Computed values

We ran r2SCAN+U on Fr2NpF6 [No. 164] and found that its neptunium 6d occupation number per atom is 1.2, its neptunium 6d band centre (filled states only, valence band top at zero) is -4.41 eV, its neptunium 5f occupation number per atom is 3.7, its neptunium 5f band centre (filled states only, valence band top at zero) is -0.83 eV, its fluorine 2p occupation number per atom is 5.5 and its fluorine 2p band centre (filled states only, valence band top at zero) is -3.54 eV. We ran DFT-r2SCAN on CuCdVO4 [No. 63] and found that its dominant Raman mode frequency is 822 cm-1, its percentage contribution of the strongest mode to the total integrated Raman intensity is 59, its scattering efficiency of the strongest Raman-active phonon is 8200 ×10⁻⁹ per cm per sr, its summed Raman efficiency ΣS_i (all peaks) is 14000 ×10⁻⁹ per cm per sr and its average electronic contribution to the dielectric constant is 5.83. When AgSn2 [No. 140] is calculated with DFT-r2SCAN, the optical absorption per unit volume of a small spherical particle in water between 400 and 700 nm is 8.4 μm²/μm³ and the optical absorption per unit volume of a small spherical particle in water between 700 and 1350 nm is 2.3 μm²/μm³. We ran DFT-r2SCAN on Fr2TaPo3O12 [R-3m] and found that its free-carrier plasma energy without interband screening is 1.60 eV, its lowest principal unscreened plasma frequency is 1.53 eV, its lowest plasmon energy ħω_pl is 13.71 eV, its interband absorption onset energy is 0.61 eV, its αs (opaque sample) is 82 % and its visible light transmission (VLT) through a 10 nm film is 76 %.